DFT results

Calculations on Mg2CdZn2Te5 (I-4m2) with r2SCAN+rVV10 yield a CBM effective mass of 0.16 m_e.
With r2SCAN+rVV10, we obtain for In2ZrBr6 (P4/mnc) a CBM effective mass of 1.60 m_e.